DFT results

CaCuAu in C2/m
functional: r2SCAN
enthalpy of formation: -0.5 eV/atom